First-principles data

## AgAu3 (P63/mmc)
r2SCAN meta-GGA results
plasma frequency: 7.60 eV
rms Fermi velocity: 11.7 ×10⁵ m/s
resistivity times mean free path: 10.8 ×10⁻¹⁶ Ω m²
lowest plasma frequency: 7.40 eV
highest plasma frequency: 7.98 eV
resistivity times mean free path along best axis: 10.2 ×10⁻¹⁶ Ω m²

## rhombohedral V3N2 (R-3c, #167)
r2SCAN meta-GGA results
plasma frequency: 3.41 eV
rms Fermi velocity: 2.44 ×10⁵ m/s
resistivity times mean free path: 11.2 ×10⁻¹⁶ Ω m²
lowest plasma frequency: 3.36 eV
highest plasma frequency: 3.50 eV
resistivity times mean free path along best axis: 10.6 ×10⁻¹⁶ Ω m²

## tetragonal Ca2Zn4AlGe3 (P-4m2, #115)
r2SCAN meta-GGA results
plasma frequency: 4.22 eV
rms Fermi velocity: 8.72 ×10⁵ m/s
resistivity times mean free path: 26.6 ×10⁻¹⁶ Ω m²
lowest plasma frequency: 1.38 eV
highest plasma frequency: 5.08 eV
resistivity times mean free path along best axis: 18.8 ×10⁻¹⁶ Ω m²

## orthorhombic SrCa3Ru2O8 (Iba2, #45)
r2SCAN meta-GGA results
plasma frequency: 2.47 eV
rms Fermi velocity: 4.02 ×10⁵ m/s
resistivity times mean free path: 33.8 ×10⁻¹⁶ Ω m²
lowest plasma frequency: 0.30 eV
highest plasma frequency: 3.02 eV
resistivity times mean free path along best axis: 22.7 ×10⁻¹⁶ Ω m²

## Sr2MgRhZn6 (R-3m)
r2SCAN meta-GGA results
plasma frequency: 2.65 eV
rms Fermi velocity: 3.29 ×10⁵ m/s
resistivity times mean free path: 25.1 ×10⁻¹⁶ Ω m²
lowest plasma frequency: 2.10 eV
highest plasma frequency: 2.89 eV
resistivity times mean free path along best axis: 21.9 ×10⁻¹⁶ Ω m²

## Mg3Pt2AuGa3 (P-62m)
r2SCAN meta-GGA results
plasma frequency: 5.35 eV
rms Fermi velocity: 7.80 ×10⁵ m/s
resistivity times mean free path: 14.8 ×10⁻¹⁶ Ω m²
lowest plasma frequency: 5.00 eV
highest plasma frequency: 5.52 eV
resistivity times mean free path along best axis: 14.6 ×10⁻¹⁶ Ω m²

## RuRhPdPt (P4mm)
r2SCAN meta-GGA results
plasma frequency: 6.71 eV
rms Fermi velocity: 5.25 ×10⁵ m/s
resistivity times mean free path: 6.01 ×10⁻¹⁶ Ω m²
lowest plasma frequency: 5.41 eV
highest plasma frequency: 7.27 eV
resistivity times mean free path along best axis: 5.01 ×10⁻¹⁶ Ω m²

## orthorhombic ScZn2Al (Ama2, #40)
r2SCAN meta-GGA results
plasma frequency: 4.78 eV
rms Fermi velocity: 6.06 ×10⁵ m/s
resistivity times mean free path: 14.0 ×10⁻¹⁶ Ω m²
lowest plasma frequency: 4.49 eV
highest plasma frequency: 5.04 eV
resistivity times mean free path along best axis: 11.6 ×10⁻¹⁶ Ω m²

## SrAu2Ge2 (I4/mmm)
r2SCAN meta-GGA results
plasma frequency: 5.76 eV
rms Fermi velocity: 9.48 ×10⁵ m/s
resistivity times mean free path: 14.3 ×10⁻¹⁶ Ω m²
lowest plasma frequency: 5.16 eV
highest plasma frequency: 6.80 eV
resistivity times mean free path along best axis: 11.2 ×10⁻¹⁶ Ω m²

## orthorhombic NiSnSe (Pca2_1, #29)
r2SCAN meta-GGA results
plasma frequency: 1.08 eV
rms Fermi velocity: 2.56 ×10⁵ m/s
resistivity times mean free path: 113 ×10⁻¹⁶ Ω m²
lowest plasma frequency: 0.84 eV
highest plasma frequency: 1.39 eV
resistivity times mean free path along best axis: 72.4 ×10⁻¹⁶ Ω m²

## hexagonal Y3PdGa5 (P-62m, #189)
r2SCAN meta-GGA results
plasma frequency: 2.70 eV
rms Fermi velocity: 4.54 ×10⁵ m/s
resistivity times mean free path: 31.9 ×10⁻¹⁶ Ω m²
lowest plasma frequency: 2.51 eV
highest plasma frequency: 3.03 eV
resistivity times mean free path along best axis: 24.0 ×10⁻¹⁶ Ω m²

## tetragonal YMg6Zr (P4/mmm, #123)
r2SCAN meta-GGA results
plasma frequency: 2.97 eV
rms Fermi velocity: 5.68 ×10⁵ m/s
resistivity times mean free path: 33.7 ×10⁻¹⁶ Ω m²
lowest plasma frequency: 2.94 eV
highest plasma frequency: 3.05 eV
resistivity times mean free path along best axis: 33.1 ×10⁻¹⁶ Ω m²

## tetragonal CaZrAs (I4/mmm, #139)
r2SCAN meta-GGA results
plasma frequency: 3.46 eV
rms Fermi velocity: 3.94 ×10⁵ m/s
resistivity times mean free path: 18.2 ×10⁻¹⁶ Ω m²
lowest plasma frequency: 1.65 eV
highest plasma frequency: 4.07 eV
resistivity times mean free path along best axis: 13.4 ×10⁻¹⁶ Ω m²

## Fe14CoAl (Cmmm)
r2SCAN meta-GGA results
plasma frequency: 5.04 eV
rms Fermi velocity: 5.01 ×10⁵ m/s
resistivity times mean free path: 12.2 ×10⁻¹⁶ Ω m²
lowest plasma frequency: 4.87 eV
highest plasma frequency: 5.24 eV
resistivity times mean free path along best axis: 10.5 ×10⁻¹⁶ Ω m²

## rhombohedral Ag6RuCl12 (R-3, #148)
r²SCAN+rVV10 results
plasma frequency: 0.69 eV
rms Fermi velocity: 1.32 ×10⁵ m/s
resistivity times mean free path: 153 ×10⁻¹⁶ Ω m²
lowest plasma frequency: 0.23 eV
highest plasma frequency: 0.83 eV
resistivity times mean free path along best axis: 108 ×10⁻¹⁶ Ω m²

## Ti4ZnSnC2 (P-6m2)
r2SCAN meta-GGA results
plasma frequency: 3.43 eV
rms Fermi velocity: 4.56 ×10⁵ m/s
resistivity times mean free path: 19.8 ×10⁻¹⁶ Ω m²
lowest plasma frequency: 1.28 eV
highest plasma frequency: 4.10 eV
resistivity times mean free path along best axis: 14.0 ×10⁻¹⁶ Ω m²

## Ba6Rh2PtAu (R3)
r2SCAN meta-GGA results
plasma frequency: 2.29 eV
rms Fermi velocity: 3.41 ×10⁵ m/s
resistivity times mean free path: 33.1 ×10⁻¹⁶ Ω m²
lowest plasma frequency: 2.03 eV
highest plasma frequency: 2.75 eV
resistivity times mean free path along best axis: 23.5 ×10⁻¹⁶ Ω m²

## orthorhombic K2Cu2Cl5 (Ima2, #46)
r²SCAN+U+rVV10 results
plasma frequency: 1.62 eV
rms Fermi velocity: 2.98 ×10⁵ m/s
resistivity times mean free path: 84.3 ×10⁻¹⁶ Ω m²
lowest plasma frequency: 0.18 eV
highest plasma frequency: 2.00 eV
resistivity times mean free path along best axis: 47.3 ×10⁻¹⁶ Ω m²

## Nb8Sn2Ge (C2/m)
r2SCAN meta-GGA results
plasma frequency: 2.71 eV
rms Fermi velocity: 2.82 ×10⁵ m/s
resistivity times mean free path: 19.9 ×10⁻¹⁶ Ω m²
lowest plasma frequency: 2.07 eV
highest plasma frequency: 3.01 eV
resistivity times mean free path along best axis: 16.4 ×10⁻¹⁶ Ω m²

## tetragonal HfTiNi2Ge4 (P4mm, #99)
r2SCAN meta-GGA results
plasma frequency: 3.76 eV
rms Fermi velocity: 3.78 ×10⁵ m/s
resistivity times mean free path: 14.4 ×10⁻¹⁶ Ω m²
lowest plasma frequency: 3.33 eV
highest plasma frequency: 3.96 eV
resistivity times mean free path along best axis: 12.9 ×10⁻¹⁶ Ω m²

## hexagonal Zr5Si3P (P6_3/mcm, #193)
r2SCAN meta-GGA results
plasma frequency: 3.04 eV
rms Fermi velocity: 4.10 ×10⁵ m/s
resistivity times mean free path: 22.8 ×10⁻¹⁶ Ω m²
lowest plasma frequency: 2.64 eV
highest plasma frequency: 3.71 eV
resistivity times mean free path along best axis: 15.8 ×10⁻¹⁶ Ω m²

## SrP15 (P-1)
r²SCAN+rVV10 results
plasma frequency: 1.19 eV
rms Fermi velocity: 1.86 ×10⁵ m/s
resistivity times mean free path: 73.3 ×10⁻¹⁶ Ω m²
lowest plasma frequency: 0.97 eV
highest plasma frequency: 1.44 eV
resistivity times mean free path along best axis: 57.4 ×10⁻¹⁶ Ω m²

## Cu12Al3Si (P4/mmm)
r2SCAN meta-GGA results
plasma frequency: 7.70 eV
rms Fermi velocity: 10.0 ×10⁵ m/s
resistivity times mean free path: 8.53 ×10⁻¹⁶ Ω m²
lowest plasma frequency: 7.39 eV
highest plasma frequency: 7.85 eV
resistivity times mean free path along best axis: 8.13 ×10⁻¹⁶ Ω m²

## Ni4Pd (Immm)
r2SCAN meta-GGA results
plasma frequency: 6.54 eV
rms Fermi velocity: 3.99 ×10⁵ m/s
resistivity times mean free path: 6.00 ×10⁻¹⁶ Ω m²
lowest plasma frequency: 6.28 eV
highest plasma frequency: 6.91 eV
resistivity times mean free path along best axis: 5.06 ×10⁻¹⁶ Ω m²

## Ca3Ag4In4 (Immm)
r2SCAN meta-GGA results
plasma frequency: 4.39 eV
rms Fermi velocity: 6.22 ×10⁵ m/s
resistivity times mean free path: 17.7 ×10⁻¹⁶ Ω m²
lowest plasma frequency: 3.83 eV
highest plasma frequency: 4.67 eV
resistivity times mean free path along best axis: 16.0 ×10⁻¹⁶ Ω m²

## Ti5Ge2As2 (Cmce)
r2SCAN meta-GGA results
plasma frequency: 1.84 eV
rms Fermi velocity: 2.50 ×10⁵ m/s
resistivity times mean free path: 39.0 ×10⁻¹⁶ Ω m²
lowest plasma frequency: 1.70 eV
highest plasma frequency: 1.92 eV
resistivity times mean free path along best axis: 35.3 ×10⁻¹⁶ Ω m²

## Cr3NiAs4 (P2/m)
r2SCAN meta-GGA results
plasma frequency: 3.48 eV
rms Fermi velocity: 5.39 ×10⁵ m/s
resistivity times mean free path: 24.0 ×10⁻¹⁶ Ω m²
lowest plasma frequency: 3.06 eV
highest plasma frequency: 3.72 eV
resistivity times mean free path along best axis: 21.6 ×10⁻¹⁶ Ω m²

## hexagonal HoAuIn (P-62m, #189)
r2SCAN meta-GGA results
plasma frequency: 3.40 eV
rms Fermi velocity: 5.64 ×10⁵ m/s
resistivity times mean free path: 25.2 ×10⁻¹⁶ Ω m²
lowest plasma frequency: 1.73 eV
highest plasma frequency: 5.37 eV
resistivity times mean free path along best axis: 10.9 ×10⁻¹⁶ Ω m²

## Sc5TiAu6 (Immm)
r2SCAN meta-GGA results
plasma frequency: 4.49 eV
rms Fermi velocity: 4.61 ×10⁵ m/s
resistivity times mean free path: 12.3 ×10⁻¹⁶ Ω m²
lowest plasma frequency: 4.31 eV
highest plasma frequency: 4.67 eV
resistivity times mean free path along best axis: 11.4 ×10⁻¹⁶ Ω m²

## tetragonal ScAg3Zn4 (P4/mmm, #123)
r2SCAN meta-GGA results
plasma frequency: 5.07 eV
rms Fermi velocity: 6.78 ×10⁵ m/s
resistivity times mean free path: 13.8 ×10⁻¹⁶ Ω m²
lowest plasma frequency: 4.77 eV
highest plasma frequency: 5.22 eV
resistivity times mean free path along best axis: 13.5 ×10⁻¹⁶ Ω m²

## hexagonal BaMn2Al9 (P6/mmm, #191)
r2SCAN meta-GGA results
plasma frequency: 3.44 eV
rms Fermi velocity: 5.79 ×10⁵ m/s
resistivity times mean free path: 25.2 ×10⁻¹⁶ Ω m²
lowest plasma frequency: 3.19 eV
highest plasma frequency: 3.91 eV
resistivity times mean free path along best axis: 20.1 ×10⁻¹⁶ Ω m²

## YNi2Sn (P63/mmc)
r2SCAN meta-GGA results
plasma frequency: 4.54 eV
rms Fermi velocity: 5.04 ×10⁵ m/s
resistivity times mean free path: 12.6 ×10⁻¹⁶ Ω m²
lowest plasma frequency: 3.21 eV
highest plasma frequency: 5.07 eV
resistivity times mean free path along best axis: 10.4 ×10⁻¹⁶ Ω m²